Formula  Space group  Theory  Result
La4ZnSn3  Pmm2  DFT (r2SCAN)  convex hull distance ΔE$_{hull}$ 77 meV atom⁻¹; cohesive energy E$_{c}$ 4.15 eV/atom; DOS at the Fermi level 0.54 per eV per atom; bare Sommerfeld coefficient 10.24 mJ/(mol K²); density ρ 6.45 g cm⁻³; formation energy with SOC -0.781 eV/atom
orthorhombic Pd$_{2}$RhLa$_{2}$  Amm2  DFT (r2SCAN)  convex hull distance ΔE$_{hull}$ 69 meV atom⁻¹; cohesive energy E$_{c}$ 5.08 eV/atom; DOS at the Fermi level 0.51 per eV per atom; bare Sommerfeld coefficient 6.00 mJ/(mol K²); density ρ 8.67 g cm⁻³
monoclinic Mo$_{2}$Er$_{2}$C$_{3}$  C2/m  DFT (r2SCAN)  convex hull distance ΔE$_{hull}$ 34 meV atom⁻¹; DOS at the Fermi level 0.35 per eV per atom; bare Sommerfeld coefficient 5.74 mJ/(mol K²); density ρ 9.22 g cm⁻³
rhombohedral OsRhLi$_{2}$O$_{6}$  R3  DFT (r2SCAN)  convex hull distance ΔE$_{hull}$ 31 meV atom⁻¹; cohesive energy E$_{c}$ 4.79 eV/atom; DOS at the Fermi level 0.30 per eV per atom; bare Sommerfeld coefficient 7.0 mJ/(mol K²); density ρ 6.95 g cm⁻³; formation energy with SOC -1.418 eV/atom